Crystal, Symmetry, System, Theory, Result
Ca2Co2CuO5, Amm2, -1% biaxial strain in the (001) plane, r2SCAN, maximum first-shell Cu–neighbour separation r_max 1.950 Å; strain component in the direction normal to (001) 0.732 %
Ba₂Cu₂Cd₂S₅, "C2/m, #12", +1% uniaxial strain along [001], r2SCAN, maximum first-shell Cu–neighbour separation r_max 2.303 Å; strain averaged over the two transverse directions -0.224 %